Computed values

Formula; Symmetry; Method; Remark; Result
Sc9ZrAl2; P4/mmm; r2SCAN; -; "Neel temperature 187 K; mean field temperature 275 K; Curie Weiss temperature 187 K"
orthorhombic FeAt2; Ibam; r2SCAN+rVV10; -; "Neel temperature 333 K; mean field temperature 1260 K; Curie Weiss temperature 1130 K"
orthorhombic CoPO4 (cobalt(III) phosphate); Pna2_1; r2SCAN+U; -; "Neel temperature 43 K; mean field temperature 74 K; Curie Weiss temperature -98 K; magnon bandwidth 12 meV; fastest magnon speed 4.4 km/s; slowest magnon speed 2.6 km/s"
triclinic CaCr2(P2O7)2; P1; r2SCAN+U; Some of its fitted couplings may be false, so none of these values can be relied on; "Neel temperature 9.6 K; mean field temperature 17 K; Curie Weiss temperature 8.9 K; magnon bandwidth 4.5 meV; fastest magnon speed 0.63 km/s; slowest magnon speed 0.26 km/s"